Within r2SCAN+U, NiPtIrO6 (P-31c, #163) is found to have a lattice vibrational entropy at 50 K of 9.9 J/(mol K), a lattice vibrational entropy at 100 K of 37.8 J/(mol K), a lattice vibrational entropy at 200 K of 101.7 J/(mol K), a lattice vibrational entropy at 298 K of 160.2 J/(mol K), a lattice vibrational entropy at 600 K of 291.6 J/(mol K) and a lattice vibrational entropy at 1000 K of 400.5 J/(mol K).

MnCo5Sb (P4/mmm) was studied in PBEsol+DMFT, where its electronic specific heat coefficient equals 42.700 mJ/(mol K²).

Hf6RuTe2 (P-62m, #189) was studied in r2SCAN, where its energy above the convex hull equals 68 meV atom⁻¹, its E_coh equals 5.96 eV atom⁻¹, its electronic DOS g(EF) equals 0.50 per eV per atom, its band value of the electronic specific heat coefficient equals 10.53 mJ/(mol K²), its mass per unit volume equals 12.61 g cm⁻³ and its heat of formation with spin-orbit effects included equals -0.510 eV atom⁻¹.

CrMnAs2 (P-3m1) was studied in r2SCAN, where its energy above the convex hull equals 8 meV atom⁻¹, its E_coh equals 3.54 eV atom⁻¹, its electronic DOS g(EF) equals 0.35 per eV per atom, its band value of the electronic specific heat coefficient equals 3.32 mJ/(mol K²) and its mass per unit volume equals 6.13 g cm⁻³.

Mn4SnC2As (P-6m2, #187) was studied in PBEsol+DMFT (remark: not the ground state), where its electronic specific heat coefficient equals 64.392 mJ/(mol K²).

Within r2SCAN, quasi-harmonic to first order, at constant pressure, with the electrons' part, if any, Nb5Fe4Pd (C2/m, #12) is found to have a constant-pressure heat capacity Cp at 300 K computed with the r2SCAN functional of 242 J/(mol K).

Zr2S (P63/mmc, #194) was studied in PBEsol, where its entropy at 298.15 K equals 88.86 J/(mol K).

CuO (P-1) (temperature: 300) was studied in self-consistent phonons (a learned potential corrected by r2SCAN+U, on DFT's structure as the potential relaxed it when warm), where its vibrational free energy F_vib at 300 K from SCPH with an r2SCAN+U-corrected potential equals 30.9 meV atom⁻¹, its phonon entropy Sph(300 K) within SCPH (MLFF corrected to r2SCAN+U) equals 41.6 J/(mol K), its lowest T at which the phase is dynamically stable (SCPH, MLFF corrected to r2SCAN+U) equals 0.0 K and its anharmonicity measure σ without zero-point motion at 300 K from SCPH with an r2SCAN+U-corrected potential equals 0.19. As measured, CuO (tenorite, C2/c) has a standard entropy of 42.6 J/(mol K) (298.15 K).

Within r2SCAN+rVV10, amorphous Ge–Te–Se (34 at.% Ge, 16 at.% Te and 50 at.% Se) (remark: a learned potential made the glass) is found to have a vibrational entropy at 300 K of 4.99 k_B per atom and a zero-point vibrational energy of 26.4 meV atom⁻¹.

Within r2SCAN, Mg8CoAg2 (Immm, #71) is found to have an energy above the convex hull of 86 meV atom⁻¹, an E_coh of 2.21 eV atom⁻¹, an electronic DOS g(EF) of 0.35 per eV per atom, a band value of the electronic specific heat coefficient of 9.1 mJ/(mol K²) and a mass per unit volume of 3.64 g cm⁻³.

Within r2SCAN, Cs2Li2TiO4 (P-1, #2) is found to have a constant-volume heat capacity at 50 K of 52.2 J/(mol K), a constant-volume heat capacity at 100 K of 93.6 J/(mol K), a constant-volume heat capacity at 200 K of 149.4 J/(mol K), a constant-volume heat capacity at 298 K of 179.1 J/(mol K), a constant-volume heat capacity at 600 K of 209.7 J/(mol K) and a constant-volume heat capacity at 1000 K of 218.7 J/(mol K).

Within r2SCAN, Ca3Mg2Pd4 (C2/m) is found to have an energy above the convex hull of 44 meV atom⁻¹, an E_coh of 3.53 eV atom⁻¹, an electronic DOS g(EF) of 0.42 per eV per atom, a band value of the electronic specific heat coefficient of 8.91 mJ/(mol K²) and a mass per unit volume of 4.95 g cm⁻³.

Within r2SCAN+U, La2CuNiO6 (P-1, #2) is found to have an energy above the convex hull of 24 meV atom⁻¹, an electronic DOS g(EF) of 0.10 per eV per atom, a band value of the electronic specific heat coefficient of 2.4 mJ/(mol K²) and a mass per unit volume of 7.22 g cm⁻³.

Within r2SCAN, Y8GeSe3S4 (R-3m, #166) is found to have an energy above the convex hull of 9 meV atom⁻¹, an E_coh of 5.58 eV atom⁻¹, an electronic DOS g(EF) of 0.38 per eV per atom, a band value of the electronic specific heat coefficient of 14.6 mJ/(mol K²) and a mass per unit volume of 5.24 g cm⁻³.

Pd6Cu2Sn (C2/m, #12) was studied in r2SCAN, where its energy above the convex hull equals 36 meV atom⁻¹, its E_coh equals 4.21 eV atom⁻¹, its electronic DOS g(EF) equals 0.40 per eV per atom, its band value of the electronic specific heat coefficient equals 8.46 mJ/(mol K²), its mass per unit volume equals 11.07 g cm⁻³ and its heat of formation with spin-orbit effects included equals -0.245 eV atom⁻¹.

Within r2SCAN+rVV10, harmonic, Ag2CdSiTe4 (I-42m, #121) is found to have an upper-to-lower edge frequency ratio of the lowest phonon band gap (r2SCAN, 1 if no gap) of 2.05, a zero-point energy (r2SCAN) of 23.2 meV atom⁻¹ and a harmonic vibrational entropy at 298 K from r2SCAN of 361.6 J/(mol K).